DFT results

| Formula | Method | Remark | Valence band offset of the film with respect to the substrate [eV] | Conduction band offset of the film with respect to the substrate [eV] |
|---|---|---|---|---|
| P-4m2 Si3Ge(112) [diamond structure (110)] on P-4m2 AlGaAs2(112) [zincblende (110)] | HSE06 | not checked against measurements | 0.33 | -0.60 |
| magnesium oxide (100)/manganese(II) fluoride (110) heterojunction | r2SCAN+rVV10 with HSE06 band edges | - | -0.38 | 1.50 |
| Sr$_{3}$GeO(010)/triclinic HZO(001) [baddeleyite (001)] heterojunction | r2SCAN+rVV10 with HSE06 band edges | - | 5.09 | 0.38 |
| silicon disulfide (100)/copper gallium sulfide (103) heterojunction | r2SCAN+rVV10 with HSE06 band edges | - | -1.57 | 0.121 |
| titanium dioxide (101) [I4$_{1}$/amd]/Sr$_{3}$P$_{2}$O$_{8}$(01-12) heterojunction | r2SCAN+rVV10 with HSE06 band edges | - | -0.304 | -4.25 |
| P4/nmm NaMgAs(101) on Fd-3m Si(100), fit 2 | r2SCAN+rVV10 with HSE06 band edges | - | -0.530 | 0.110 |
| InSiTe$_{3}$(0001)/yttrium orthovanadate (100) heterojunction | r2SCAN+rVV10 with HSE06 band edges | - | 3.07 | -0.51 |
| P-3m1 AgScSe2(0001) on P63/mmc MoSe2(0001), fit 2 | r2SCAN+rVV10 with HSE06 band edges | - | 1.06 | 1.01 |
| calcium molybdate (112)/yttrium oxyfluoride (0001) heterojunction | r2SCAN+rVV10 with HSE06 band edges | - | -0.440 | -2.28 |
| aluminum nitride (10-10)/magnesium cyanamide (01-12) heterojunction | r2SCAN+rVV10 with HSE06 band edges | - | -0.18 | 0.44 |
| P-62m SrAs(10-10) on Pnnm RuSb2(010) | r2SCAN+rVV10 with HSE06 band edges | - | -0.122 | -0.0726 |
| Zr$_{3}$GeO$_{8}$(001)/ferroelectric orthorhombic zirconia(100) heterojunction | r2SCAN+rVV10 with HSE06 band edges | - | -0.327 | -0.112 |
| yttrium scandate (110)/tungsten disulfide (0001) heterojunction | r2SCAN+rVV10 with HSE06 band edges | - | -0.64 | 4.16 |
| barium oxide (100)/Ba$_{2}$Bi$_{2}$O$_{5}$(100) heterojunction | r2SCAN+rVV10 with HSE06 band edges | - | 0.285 | 0.783 |
| silica(001) [I-42d]/tin dioxide (100) heterojunction | r2SCAN+rVV10 with HSE06 band edges | - | -0.47 | 4.50 |
| Fd-3m Lu2Ti2O7(100) on Fm-3m RbBr(100) | r2SCAN+rVV10 with HSE06 band edges | - | 0.895 | -0.193 |